Calculations on KIBr<sub>2</sub>Cl<sub>2</sub> in I-42m with r2SCAN+rVV10 yield a conventional cell volume of 797.3 Å³, a number of atoms in the cell of 24 and a volume per atom of 33.22 Å³.
With PBE+D3(BJ), we obtain for W3ReSe2Te6 in Pm, monoclinic a conventional cell volume (Z = 1) of 284.5 Å³.
With DFT (r2SCAN), we obtain for KRbAuBr<sub>3</sub>Cl in Pm a conventional cell volume of 243.3 Å³ and a number of formula units Z of 1.
With DFT (r2SCAN), we obtain for ordered CuTe<sub>0.375</sub>Se<sub>0.125</sub>S<sub>0.5</sub> in P1 a conventional cell volume (16 atoms) of 321.6 Å³ and a volume per atom of 20.10 Å³.
Calculations on Sn2S3Se in R-3m with DFT (r2SCAN) yield a conventional cell volume (hexagonal axes, 36 atoms) of 884.3 Å³.
Calculations on CH<sub>3</sub>N<sub>3</sub>O<sub>2</sub>S in P-1 with HSE06+D3(BJ) yield a conventional cell volume of 228.8 Å³, a number of atoms in the cell of 20 and a volume per atom of 11.44 Å³.
With r2SCAN+rVV10, we obtain for EuGe3I8 in P3m1 a conventional cell volume of 447.0 Å³ and a number of atoms in the cell of 12.
With SevenNet-l3i5 (machine-learned potential), we obtain for calcite calcium carbonate a conventional cell volume (hexagonal axes, Z = 6) of 381.3 Å³ and a volume per atom of 12.71 Å³.